DFT results

Mo$_{2}$N(001) [I4$_{1}$/amd] deposited on SrTiO$_{3}$(100) [Pm-3m] was studied in r²SCAN+rVV10 (remark: this method failed a lab check: work of separation), where its work of separation equals 2.25 J/m². Within r²SCAN+rVV10, P42/mnm MgF2(101) on R3m InSe(0001) is found to have a work of separation of 0.23 J/m², a shortest distance across of 2.99 Å and an interface dipole of 0.32 eV. Fm-3m Pb(100) on Pnma Sb2S3(100) was studied in r²SCAN+rVV10 (remark: this method failed a lab check: work of separation), where its work of separation equals 0.380 J/m². Within r²SCAN+rVV10, the Pt(001)/Pd$_{2}$Si(11−21) (Fe2P type) interface (remark: this method failed its lab check) is found to have a work of separation of 3.95 J/m², a work of adhesion (at most twice the metal's surface energy) of 3.95 J/m² and a contact angle of 55 degrees. ZrTe(11-20) [P-6m2] deposited on Sn(101) [I4$_{1}$/amd] was studied in r²SCAN+rVV10, where its work of separation equals 1.32 J/m², its shortest distance across equals 2.87 Å and its contact potential equals -0.43 eV. Within r²SCAN+rVV10, ZnS(110) [F-43m] deposited on BN(0001) [P6$_{3}$/mmc] is found to have a work of separation of 0.251 J/m², a shortest distance across of 3.26 Å and an interface dipole of 0.154 eV. Within r²SCAN+rVV10, SnTe(111) [Fm-3m] deposited on GeSb$_{2}$Te$_{4}$(0001) [R-3m] is found to have a work of separation of 0.453 J/m² and a shortest distance across of 3.27 Å. Within r²SCAN+rVV10, B$_{2}$O$_{3}$(01-11) [P3$_{1}$21] deposited on InP(110) [F-43m] is found to have a work of separation of 0.24 J/m², a shortest distance across of 2.17 Å and an interface dipole of 0.19 eV. VN(100) [Fm-3m] deposited on AlP(100) [F-43m] was studied in r²SCAN+rVV10 (remark: this method failed a lab check: work of separation), where its work of separation equals 1.44 J/m². Within r²SCAN+rVV10, Cu$_{3}$Sn(100) [Pmmn] deposited on Rh(111) [Fm-3m] is found to have a work of separation of 3.96 J/m², a shortest distance across of 2.64 Å and a contact potential of -0.499 eV. Within r²SCAN+rVV10, P-3m1 Nd2O2S(0001) on P63mc CdS(10-10) is found to have a work of separation of 0.99 J/m², a shortest distance across of 2.24 Å and an interface dipole of -1.37 eV. Cu$_{3}$Au(111) [Pm-3m] deposited on SrSn(010) [Cmcm] was studied in r²SCAN+rVV10, where its work of separation equals 1.53 J/m², its shortest distance across equals 2.74 Å and its contact potential equals 3.01 eV.